DFT results

crystal  space group  method  result
Mo3Fe2O8  No. 186  r2SCAN0  conventional cell volume (26 atoms) 286.3 Å³
Sb2Te3  No. 166  PET-MAD-S 1.6+D3(BJ) (machine-learned potential)  cell volume (hexagonal axes) 493.3 Å³; number of atoms in the cell 15